Computed values

r2SCAN+rVV10 gives monoclinic SrGeTe₃ (P2₁/c) an electron effective mass along an axis tilted 9 degrees from [101̄] of 0.36 m0, an electron m* (∥ b) of 0.55 m0 and an electron effective mass along an axis tilted 13 degrees from [101] of 1.1 m0.
r2SCAN+U predicts that triclinic Ca₃Fe₂Mo₂O₁₂ (P1) has an electron effective mass along an axis tilted 6 degrees from [111] of 1.1 m0, an electron effective mass along an axis tilted 14 degrees from [011̄] of 3.8 m0 and an electron effective mass along an axis tilted 17 degrees from [11̄0] of 8.5 m0.
r²SCAN predicts that monoclinic PbMnPaO₆ (C2) has an electron effective mass along a direction 5° from the reciprocal axis c* of 0.96 m0, an electron m* (∥ b) of 2.0 m0 and a m_e* at 5° from a of 2.3 m0.
r²SCAN predicts that orthorhombic RbBe₂PH₂ (Cmcm) has an electron effective mass along a of 0.39 m0, an electron m* (∥ b) of 0.71 m0 and an electron effective mass along [001] of 0.78 m0.
r²SCAN predicts that monoclinic Li₄RuSbO₆ (C2) has an electron m* (∥ b) of 13 m0.
r2SCAN+rVV10 predicts that monoclinic C₅H₅CdIN₆O (P2₁/c) has an electron m* (∥ b) of 3.5 m0 and an electron effective mass along a direction 10° from the reciprocal axis c* of 18 m0.
r2SCAN+rVV10 gives IrI2Br (C2/m) an electron effective mass along [101] of 0.58 m0, an electron m* (∥ b) of 1.0 m0 and an electron effective mass along [101̄] of 2.8 m0.
r2SCAN+rVV10 predicts that orthorhombic Rb₂SiAs₂ (Ibam) has an electron effective mass along [001] of 0.41 m0, an electron effective mass along a of 0.84 m0 and an electron m* (∥ b) of 2.5 m0.